DFT results

[DFT (r2SCAN)] KW2O6 (#123): mean linear thermal expansion coefficient at 300 K within the full quasi-harmonic approximation (r2SCAN) = 4.9 ppm/°C, fraction of the positive thermal expansion cancelled by negative-Grüneisen phonons at 300 K (r2SCAN) = 4 %
[DFT (r2SCAN)] Ca2LaSbO6 (#7): mean linear thermal expansion coefficient at 300 K within the full quasi-harmonic approximation (r2SCAN) = 8.8 ppm/°C, proportion of the positive part of the thermal expansion coefficient α at 300 K cancelled by phonons with Grüneisen parameter γ < 0, from the r2SCAN functional = 0.0 %
[r2SCAN, fully quasi-harmonic] NbB2 (R-3m): mean linear thermal expansion coefficient at 300 K within the full quasi-harmonic approximation (r2SCAN) = 5.0 ppm/°C [measured: NbB2 (P6/mmm): linear thermal expansion coefficient = 8 10⁻⁶/K]